When CeNiSn (Pnma) is calculated with DFT-PBEsol (remark: the magnetic order is undecided), the magnetic moment per atom is 0.00 μ_B/atom. We ran DFT-r2SCAN on hexagonal yttrium gold carbide (YAuC) (P63/mmc) and found that its magnetic moment per atom is 0.00 μ_B/atom. When hexagonal barium iridium nitride (BaIrN) (P63/mmc) is calculated with r2SCAN+rVV10, the magnetic moment per atom is 0.00 μ_B/atom. We ran DFT-r2SCAN on KAuTe (Pmma) and found that its magnetic moment per atom is 0.00 μ_B/atom.